Calculated properties

Crystal; Symmetry; Method; Result
monoclinic La₃Pt₄ZnCd₃; Cm; PET-OMAD-S (machine-learned potential); unit cell volume (Z = 2) 482.4 Å³
monoclinic ScAg₅; C2/m; r2SCAN meta-GGA; unit cell volume (12 atoms) 214.6 Å³
tetragonal Cs₂MnCl₅; P4/mmm; r²SCAN+U+rVV10; "unit cell volume 258.6 Å³; number of formula units Z 1"
Pb4C3Ge; P-4m2; DFT (PBEsol); unit cell volume (8 atoms) 171.7 Å³
Pb2Mg3SnS6; P3m1; optB88-vdW; "unit cell volume 269.1 Å³; number of atoms in the cell 12"
SnSiGe2; P3m1; DFT-LDA; unit cell volume (4 atoms) 97.25 Å³
hexagonal Tl₂TiSi₃O₉; P6₃/m; r2SCAN meta-GGA; "unit cell volume 407.4 Å³; number of atoms in the cell 30"
monoclinic Ac₂CuTiO₆; P2₁/c; r²SCAN+U; unit cell volume (Z = 2) 255.4 Å³
RhNi7; Fm-3m; DFT (PBEsol); "unit cell volume 348.3 Å³; number of formula units Z 4; volume per atom 10.88 Å³"
SnBeSe2; P63mc; DFT-LDA; unit cell volume (8 atoms) 175.6 Å³
V5S2Se4Te4; P3m1; rev-vdW-DF2; "unit cell volume 320.4 Å³; number of formula units Z 1"
wurtz-stannite Ag₂CdGeS₄; -; r2SCAN meta-GGA; "unit cell volume (Z = 2) 367.8 Å³; volume per atom 22.99 Å³"
Zr₃AlC₂ MAX phase; P6₃/mmc; r2SCAN meta-GGA; unit cell volume (12 atoms) 192.1 Å³
rhombohedral NiZn; R3̄m; LAK; "unit cell volume (hexagonal axes) 74.46 Å³; number of atoms in the cell 6; volume per atom 12.41 Å³"
hexagonal CaZnOSe; P6₃mc; r2SCAN meta-GGA; "unit cell volume 149.6 Å³; number of formula units Z 2; volume per atom 18.70 Å³"
orthorhombic TiMo; Cmmm; DFT (PBE); "unit cell volume 63.80 Å³; number of atoms in the cell 4; volume per atom 15.95 Å³"